DFT results

crystal & symmetry & case & method & net moment [μB per atom] & measured \\
\hline
RuCuSr$_{2}$O$_{6}$ & C2/m & - & r²SCAN & 0.00 & - \\
Gd3S2F4 & I4/mmm & - & HSE & 2.39 & - \\
La5Sn3Cl & P63/mcm & - & r²SCAN & 0.22 & - \\
ordered Rb$_{0.5}$K$_{0.5}$CoBr$_{4}$ & P1 & - & r2SCAN+U+rVV10 & 0.00 & - \\
Cs3(TeO3)Cl & P3m1 & - & r2SCANh & 0.00 & - \\
Fe2Co5 & R-3m & - & r²SCAN & 2.16 & - \\
Al$_{6}$PtNiCo$_{4}$ & C2/m & - & vdW-DF2 & 0.18 & - \\
IrAg$_{2}$PbF$_{8}$ & P2/m & - & HSE & 0.08 & - \\
Co4Si & I4/m & -1.5% uniaxial strain along [001], other dimensions held & GGA-PBEsol & 0.79 & - \\
W$_{17}$ZrSe$_{36}$ & P$\bar{6}$m2 & - & r2SCAN+rVV10 & 0.00 & - \\
Al$_{2}$InSb$_{3}$ & C222 & - & r2SCAN+rVV10 & 0.00 & - \\
Ni$_{2}$CoFe & P4/mmm & - & AM05 & 1.39 & - \\
Cu$_{2}$TlSbS$_{4}$ & C222$_{1}$ & - & HSE & 0.00 & - \\
IrSr$_{2}$SbO$_{6}$ & P2$_{1}$/c & - & r²SCAN & 0.00 & - \\
PaLa$_{2}$Cs$_{2}$S$_{6}$ & C2/m & - & r2SCAN+rVV10 & 0.09 & - \\
tetragonal perovskite TiSnO3 & P4mm & - & r2SCAN+U & 0.00 & - \\
Ni$_{4}$PtFe$_{3}$ & C2/m & - & GGA-PBEsol & 1.39 & - \\
IrCoHf$_{2}$Zr$_{2}$Si$_{4}$ & C222 & - & GGA-PBEsol & 0.11 & - \\
Co$_{4}$La$_{5}$ & C2/m & - & r²SCAN & 0.00 & - \\
FeNaOF$_{2}$ & P6$_{3}$/mmc & - & r2SCAN+U & 0.00 & - \\
double perovskite ReLuSr$_{2}$O$_{6}$ & - & - & r²SCAN & 0.00 & - \\
TiCr2Mn & F-43m & - & r²SCAN & 0.21 & - \\
ScCo2Sn & Fm-3m & - & MS1 & 0.37 & saturation moment per atom = 0.255 μB (at 4.2 or 5 K) \\
Ni$_{4}$Pt$_{4}$RuFe & P4mm & biaxially strained by +1.5% in the (110) plane, cell otherwise fixed & r²SCAN & 0.80 & - \\